When Cu on Mg's site in CsMgH3 (R-3m) (site 6c at 0 0 0.38, in equilibrium with the phases into which the crystal would decompose) is calculated with r²SCAN with HSE06 band edges (remark: further charges may be stable), the energy of defect formation with the Fermi level at the gap centre is 2.08 eV. We ran r²SCAN+rVV10 with HSE06 band edges on Li in an interstitial position in Pd₃P₂S₈ (P3̄m1) (in the growth that favours it most) (remark: further charges may be stable) and found that its energy of defect formation with the Fermi level at the gap centre is 0.83 eV. We ran r²SCAN with HSE06 band edges on Tm on Bi's site in Bi2MgO6 (P42/mnm) (in equilibrium with the phases into which the crystal would decompose) (remark: further charges may be stable) and found that its energy of defect formation with the Fermi level at the gap centre is 3.43 eV. We ran r²SCAN+rVV10 with HSE06 band edges on a S monovacancy in K₃PaSn₂S₆ (C2/m) (site 4i at 0.26 0 0.71, in the growth that favours it most) (remark: further charges may be stable) and found that its energy of defect formation with the Fermi level at the gap centre is 2.44 eV. We ran r²SCAN with HSE06 band edges on O on Se's site in OsSbSe (P21/c) (in the growth that favours it most) (remark: further charges may be stable) and found that its energy of defect formation with the Fermi level at the gap centre is 2.70 eV. We ran r²SCAN with HSE06 band edges on a Tb substitutional on K in K₂HfH₆ (P6̄2m) (in equilibrium with the phases into which the crystal would decompose) and found that its energy of defect formation with the Fermi level at the gap centre is 0.24 eV. When interstitial H in Sb2(SO4)3 (P21/c) (in the growth that favours it most) is calculated with r²SCAN with HSE06 band edges (remark: further charges may be stable), the energy of defect formation with the Fermi level at the gap centre is 0.77 eV. When an Ag monovacancy in AgBi₃O₂(PO₄)₂ (P1) (in equilibrium with the phases into which the crystal would decompose) is calculated with r²SCAN with HSE06 band edges (remark: further charges may be stable), the energy of defect formation with the Fermi level at the gap centre is 0.07 eV.